| Formula | Symmetry | System | Theory | Remark | Result |
|---|---|---|---|---|---|
| Cs2NaErCl6 | Fm-3m | interstitial Er | HSE06 | 4f levels left out | transition level above valence band (+1/0) 5.46 eV; transition level below conduction band (+1/0) 1.26 eV |
| Sr$_{2}$Al$_{6}$O$_{11}$ | Pnnm, No. 58 | strontium monovacancy (V$_{\mathrm{Sr}}$), 4g (0.04, 0.15, 0) | r2SCAN with HSE06 band edges | further charges may be stable | transition level above valence band (-1/-2) 1.73 eV; transition level below conduction band (-1/-2) 4.20 eV |